DFT results

Task: estimate the r²SCAN+SOC result for the titanium molybdenum carbide Ti<sub>3</sub>MoC<sub>4</sub> in R-3m.
Answer: cell volume V (hexagonal axes, 24 atoms) 243.7 Å³